First-principles data

K3MnGa2O6(OH)4 (P1)
functional: r2SCAN meta-GGA
ΔHf: -1.59 eV atom⁻¹

monoclinic Y₂CoPdO₆ (P2₁/c)
functional: r2SCAN+U
ΔHf: -2.47 eV atom⁻¹

hexagonal La₆CoSn₂ (P6̄2m)
functional: DFT (PBEsol)
ΔHf: -0.45 eV atom⁻¹

cubic Li₁₉Sc₄RhGa₈ (F4̄3m)
functional: r2SCAN meta-GGA
ΔHf: -0.29 eV atom⁻¹

Mn14FeSn (Amm2)
functional: DFT (PBEsol)
remark: doubtful
ΔHf: 0.07 eV atom⁻¹

tetragonal RbInTe₂ (I4/mcm)
functional: r2SCAN+rVV10
ΔHf: -0.90 eV atom⁻¹

monoclinic Na₂LiTlF₆ (P2₁/c)
functional: r2SCAN meta-GGA
ΔHf: -2.63 eV atom⁻¹

cubic Mn₂CuCd (F4̄3m)
functional: DFT (PBEsol)
ΔHf: 0.29 eV atom⁻¹

rhombohedral Ba₂V₃(BF₄)F₁₈ (R3)
functional: HSE06 hybrid DFT
ΔHf: -3.13 eV atom⁻¹

triclinic AuIrF₆ (P1̄)
functional: r2SCAN+rVV10
ΔHf: -1.40 eV atom⁻¹

Y₂C electride
functional: B3LYP
ΔHf: -0.45 eV atom⁻¹

double perovskite Sr₂FeWO₆
functional: r2SCAN+U
ΔHf: -2.68 eV atom⁻¹

Co3In2O8 (C2/m)
functional: r2SCAN meta-GGA
ΔHf: -1.47 eV atom⁻¹

aragonite CaCO₃ (Pnma)
functional: r2SCAN meta-GGA
ΔHf: -2.43 eV atom⁻¹
observed: formation enthalpy = -288.4 kcal/mol (aragonite, 298 K)

orthorhombic Mg₂MnCo₅B₂ (Pbam)
functional: r2SCAN meta-GGA
ΔHf: -0.09 eV atom⁻¹

cubic Ba₂ZrPbO₆ (Fm3̄m)
functional: r2SCAN meta-GGA
ΔHf: -2.77 eV atom⁻¹

MgScHf2N (P4/mmm)
functional: HSE06 hybrid DFT
ΔHf: -0.73 eV atom⁻¹

orthorhombic GaB₄As₄Sb (Imm2)
functional: DFT-LDA
ΔHf: 0.10 eV atom⁻¹

trigonal Cs₃Na₂LaF₉ (P3̄m1)
functional: r2SCAN meta-GGA
ΔHf: -3.12 eV atom⁻¹

cubic Hf₆Co₇Al₁₆ (Fm3̄m)
functional: r2SCAN meta-GGA
ΔHf: -0.54 eV atom⁻¹

trigonal CaLaN (P3m1)
functional: r2SCAN+rVV10
ΔHf: -0.95 eV atom⁻¹

monoclinic HfTiPt₂S₈ (P2/m)
functional: r2SCAN+D3(BJ)
remark: doubtful: it includes the strain energy of another functional's geometry
ΔHf: -1.03 eV atom⁻¹

tetragonal HfMoN (P4/nmm)
functional: r2SCAN meta-GGA
ΔHf: -1.28 eV atom⁻¹

rhombohedral Sr₂PtHg (R3m)
functional: optB86b-vdW
remark: doubtful: it includes the strain energy of another functional's geometry
ΔHf: -0.50 eV atom⁻¹